{"compound": "BaAg2GeSe2S2", "space_group": "C2", "method": "r2SCAN and r2SCAN+rVV10", "remark": "signs depend on the cell's orientation", "r12 (electronic contribution) [pm/V]": 1.25, "r32 (electronic contribution) [pm/V]": -1.36, "r43 (electronic contribution) [pm/V]": -1.35, "r61 (electronic contribution) [pm/V]": 1.20, "r22 (electronic contribution) [pm/V]": 0.29, "r63 (electronic contribution) [pm/V]": -0.11}
{"compound": "BaMg2Ga2N4", "space_group": "Cm, No. 8", "method": "r²SCAN", "remark": "signs depend on the cell's orientation", "r31 (electronic contribution) [pm/V]": -0.94, "r62 (electronic contribution) [pm/V]": 0.98, "r33 (electronic contribution) [pm/V]": 0.74, "r53 (electronic contribution) [pm/V]": -0.91, "r11 (electronic contribution) [pm/V]": -0.70, "r21 (electronic contribution) [pm/V]": 1.00}
{"compound": "MgAlON", "space_group": "Pca2_1, No. 29", "method": "r²SCAN", "remark": "signs depend on the cell's orientation", "r33 (electronic contribution) [pm/V]": -0.90, "r23 (electronic contribution) [pm/V]": 0.19, "r13 (electronic contribution) [pm/V]": 0.09, "r42 (electronic contribution) [pm/V]": 0.18, "r51 (electronic contribution) [pm/V]": 0.09}
{"compound": "Cd3BeSe4", "space_group": "P-43m, No. 215", "method": "r2SCAN and r2SCAN+rVV10", "remark": "signs depend on the cell's orientation", "r41 (electronic contribution) [pm/V]": -1.90}